Computed values

PET-MAD-S 1.6 (machine-learned potential) run on rhombohedral Ba5Al9 (R-3m) finished: unit cell volume (hexagonal axes, 42 atoms) = 1166 Å³, volume per atom = 27.75 Å³
MACE-MPA-0 (machine-learned potential) run on orthorhombic Zn3CS (Pmmm) (remark: doubtful: it relaxed to a cell whose proportions differ from the given one's by over 8%) finished: unit cell volume = 78.66 Å³, number of atoms in the cell = 5, volume per atom = 15.73 Å³
DFT-HSE06 run on tetragonal W2Al3 (P4/m) finished: unit cell volume (Z = 2) = 150.7 Å³
DFT-r2SCAN run on orthorhombic Ca7PbPt24O48 (Cmmm) finished: unit cell volume (160 atoms) = 1914 Å³
DFT-r2SCAN run on monoclinic Ag4TeO4(SO4) (C2/c) finished: unit cell volume = 778.4 Å³, number of formula units Z = 4
DFT-r2SCAN run on L10 FePd (P4/mmm) finished: unit cell volume = 27.38 Å³, number of atoms in the cell = 2, volume per atom = 13.69 Å³
rVV10 run on triclinic Hf3Se3S2Te (P1) finished: unit cell volume = 235.1 Å³, number of atoms in the cell = 9, volume per atom = 26.12 Å³
DFT-r2SCAN run on RbPt4Ge4 (I4/m) finished: unit cell volume = 362.0 Å³, number of formula units Z = 2
HSE03 run on tetragonal Au8Al (I4/mmm) finished: unit cell volume = 311.1 Å³, number of formula units Z = 2, volume per atom = 17.28 Å³
optB86b-vdW run on orthorhombic Zn2CdSe2Te (Cmc21) finished: unit cell volume (24 atoms) = 640.5 Å³
DFT-r2SCAN run on trigonal LiAlTe2 (P3m1) finished: unit cell volume = 121.7 Å³, number of formula units Z = 1
DFT-PBEsol run on tetragonal Tl2CdSiTe4 (I-42m) finished: unit cell volume = 484.6 Å³, number of atoms in the cell = 16, volume per atom = 30.29 Å³
DFT-PBEsol run on tetragonal Lu2VAsO8 (I-4m2) finished: unit cell volume (Z = 2) = 304.4 Å³, volume per atom = 12.68 Å³
DFT-PBEsol run on FeNiC2O6 (R-3) finished: unit cell volume (hexagonal axes) = 271.9 Å³, number of formula units Z = 3, volume per atom = 9.063 Å³
DFT-r2SCAN run on monoclinic CdTa(BF4)F6 (P21/c) finished: unit cell volume (52 atoms) = 683.8 Å³
HSEsol run on olivine-type Mg2SnS4 finished: unit cell volume (Z = 4) = 596.4 Å³, volume per atom = 21.30 Å³
MACE-MPA-0 (machine-learned potential) run on LaRh2O6 (P-31m) finished: unit cell volume (9 atoms) = 122.9 Å³
SevenNet-l3i5 (machine-learned potential) run on hexagonal Cs3CuO (P63/mmc) finished: unit cell volume (Z = 2) = 395.2 Å³, volume per atom = 39.52 Å³
r2SCAN+rVV10 run on tetragonal La2AgPtGa4Al8 (I4/mmm) finished: unit cell volume (32 atoms) = 609.3 Å³
DFT-r2SCAN run on LiAg4As2 (R-3m) finished: unit cell volume (hexagonal axes) = 384.5 Å³, number of formula units Z = 3
DFT-PBEsol run on orthorhombic Ba2HfTiRh2P4 (C222) finished: unit cell volume = 412.8 Å³, number of formula units Z = 2
PET-MAD-S 1.6 (machine-learned potential) run on hexagonal MgTiAu2 (P63/mmc) finished: unit cell volume (8 atoms) = 145.1 Å³
DFT-PBEsol run on monoclinic Ti3VO6 (Pm) finished: unit cell volume = 104.2 Å³, number of atoms in the cell = 10
DFT-r2SCAN run on Mn4Co2GaGe (C2) finished: unit cell volume (Z = 4) = 422.1 Å³
r2SCAN+D4 run on rhombohedral AlGeTe3 (R-3) finished: unit cell volume (hexagonal axes, 30 atoms) = 893.4 Å³
DFT-PBEsol run on VTa2NbO8 (Cmm2) finished: unit cell volume = 272.7 Å³, number of formula units Z = 2, volume per atom = 11.36 Å³
PBE0 run on cryolite (Na3AlF6) finished: unit cell volume = 236.4 Å³, number of formula units Z = 2
DFT-PBE run on orthorhombic ordered InAs0.75Sb0.25 (Amm2) finished: unit cell volume = 498.1 Å³, number of atoms in the cell = 16
DFT-r2SCAN run on trigonal KTm2PS2 (P-3m1) finished: unit cell volume (6 atoms) = 143.4 Å³
DFT-r2SCAN run on Mg2Zn (Cmcm) finished: unit cell volume (Z = 4) = 228.7 Å³
r2SCAN+U run on monoclinic CsTi3F9 (C2/m) finished: unit cell volume = 406.9 Å³, number of formula units Z = 2
DFT-PBEsol run on tetragonal NaPAsI (P4mm) finished: unit cell volume (4 atoms) = 115.9 Å³